Simulation summary

[PET-OMAD-S (machine-learned potential)] MgTl2SnS4 [I-42m]: volume of the conventional unit cell (16 atoms) = 388.9 Å³, volume per atom = 24.31 Å³
[GGA-PBEsol] Al2S3 [No. 8] (remark: doubtful: it relaxed to a cell whose proportions differ from the given one's by over 8%): volume of the conventional unit cell = 213.1 Å³, number of atoms in the cell = 10
[r2SCAN+rVV10] Ta6S [No. 2]: volume of the unit cell (Z = 2) = 242.5 Å³, volume per atom = 17.32 Å³
[rev-vdW-DF2] Ge2Bi2Se5 [P-3m1]: cell volume (Z = 1) = 234.8 Å³